First-principles data

According to r2SCAN, rock-salt YSe has a cell volume V of 190.9 Å³, a number of atoms in the cell of 8 and a volume per atom of 23.86 Å³. At the r2SCAN level, Ca2CrNbO6 (P2_1/c, No. 14) shows a unit cell volume (Z = 2) of 229.0 Å³. At the PBE level, CsCdClI2 (Pmmm, No. 47) shows a unit cell volume (Z = 1) of 196.4 Å³. According to PBEsol, Sr2ZrTiO6 (Amm2, No. 38) has a unit cell volume of 262.9 Å³, a number of atoms in the cell of 20 and a volume per atom of 13.14 Å³. According to vdW-DF3-opt2, ZnBr2 (I41/acd) has a unit cell volume (Z = 32) of 2739 Å³. According to PBEsol, B33 ZrNi has a cell volume V of 129.3 Å³, a number of atoms in the cell of 8 and a volume per atom of 16.16 Å³. According to SevenNet-0 (machine-learned potential), MnP (Pnma) has a cell volume V (8 atoms) of 94.55 Å³. At the rev-vdW-DF2 level, BaAg2Zn (R-3m) shows a conventional cell volume (hexagonal axes) of 311.3 Å³ and a number of atoms in the cell of 12. At the SevenNet-0+D3(BJ) (machine-learned potential) level, Hf4SnS5Se5 (P3m1) shows a unit cell volume of 341.4 Å³ and a number of atoms in the cell of 15. At the SevenNet-l3i5 (machine-learned potential) level, Co3Pb2S2 (R-3m, No. 166) shows a unit cell volume (hexagonal axes, Z = 3) of 361.2 Å³. At the r2SCAN+rVV10 level, In3AlP4 (P-43m, No. 215) shows a cell volume V (8 atoms) of 192.7 Å³. At the r2SCAN+U level, K2CeReO6 (P4mm, No. 99) shows a cell volume (Z = 1) of 151.2 Å³. According to MACE-MPA-0 (machine-learned potential), cubic Ag3PO4 has a unit cell volume of 229.8 Å³ and a number of formula units Z of 2. At the r2SCAN level, AgTl3As2Se2 (P-4m2, No. 115) shows a cell volume V (Z = 1) of 240.4 Å³. According to r2SCAN+D3(BJ), Zr3SSe3Te2 (P3m1, No. 156) has a conventional cell volume of 241.1 Å³ and a number of formula units Z of 1. At the r2SCAN level, TaW7 (Im-3m, No. 229) shows a unit cell volume (16 atoms) of 257.4 Å³. According to SevenNet-l3i5+D3(BJ) (machine-learned potential), AuRhF4 (Cmmm) (remark: doubtful: it relaxed to a cell whose proportions differ from the given one's by over 8%) has a unit cell volume of 195.3 Å³, a number of formula units Z of 2 and a volume per atom of 16.28 Å³. At the PBE0-1/3 level, Zn5S4Te (I-4m2, No. 119) shows a unit cell volume of 429.1 Å³ and a number of formula units Z of 2. According to PET-OMAD-S+D3(BJ) (machine-learned potential), Cd5Hg2SeTe6 (Imm2, No. 44) has a conventional cell volume of 900.8 Å³, a number of formula units Z of 2 and a volume per atom of 32.17 Å³. At the r2SCAN level, SrPdTe (I4_1md, No. 109) shows a unit cell volume of 326.8 Å³, a number of formula units Z of 4 and a volume per atom of 27.23 Å³. According to r2SCAN, Al5Sb3Te3 (Pmm2, No. 25) has a cell volume of 342.5 Å³, a number of atoms in the cell of 11 and a volume per atom of 31.14 Å³. At the r2SCAN level, PNbO4 (Cmmm, No. 65) shows a unit cell volume (12 atoms) of 113.8 Å³. At the PBE+D3 level, NaCl-type CsF shows a unit cell volume (Z = 4) of 219.5 Å³. According to MACE-MPA-0 (machine-learned potential), trirutile-type MgTa2O6 has a conventional cell volume (Z = 2) of 211.9 Å³. According to r2SCAN+rVV10, BaSeF (Cmce, No. 64) has a unit-cell volume of 605.0 Å³ and a number of formula units Z of 8. At the r2SCAN level, Sr2CeO4 (Pbam, No. 55) shows a unit-cell volume (14 atoms) of 228.8 Å³. At the PET-OMat-S (machine-learned potential) level, SrCo2B2 (Fddd, No. 70) shows a unit cell volume (Z = 8) of 522.2 Å³. According to PET-MAD-S 1.6 (machine-learned potential), Pd6AuSn (P-6m2, No. 187) has a volume of the conventional unit cell (Z = 1) of 127.0 Å³ and a volume per atom of 15.88 Å³. At the r2SCAN level, NiPdSi2 (Pmc2_1, No. 26) shows a volume of the conventional unit cell (8 atoms) of 106.6 Å³ and a volume per atom of 13.32 Å³. According to r2SCAN, Mg6Pd2Cu (P-3m1, No. 164) has a conventional cell volume of 156.5 Å³ and a number of atoms in the cell of 9. At the r2SCAN level, Rb2ScSbSe4 (P2/m) shows a cell volume (8 atoms) of 234.9 Å³. At the vdW-DF-cx level, HfSiC2 (P3m1, No. 156) shows a conventional cell volume (Z = 1) of 52.88 Å³.